At the hybrid DFT (HSE06) level, BaAg2Hg2S4 (No. 125) shows a calculated direct gap E_g^dir of 2.33 eV.
According to r2SCAN fit to orders, mean field, CdNiVO4 (No. 74) (transition: Curie) has a mean-field T_C from exchange constants fitted to the energies of magnetic configurations of 107 K.
At the HSEsol level, SrAgP (No. 187) shows a magnetization M of 0.00 μB per atom.
At the Boltzmann equation in PET-MAD, on a structure that the potential relaxed and DFT didn't level, LiGe2As3 (Imm2) (temperature: 300, grain: 50) shows a mean lattice thermal conductivity κ_L at 300 K (BTE, machine learning potential) of 14.54 W/mK, a lattice thermal conductivity (LTC) along the highest-LTC direction, MLFF-based BTE, 300 K of 18.81 W/mK, a phonon thermal conductivity κ_ph in the direction where it is lowest, from the Boltzmann equation with an ML potential at 300 K of 12.09 W/mK, a κ_ph anisotropy ratio (max/min, 300 K, MLFF + BTE) of 1.56, a direction-averaged LTC in the isotopically pure limit at 300 K (MLP-based phonon BTE) of 14.90 W/mK and an average phonon linewidth as a percentage of frequency at 300 K from a BTE calculation with a machine learning potential (MLP) of 0.9 %.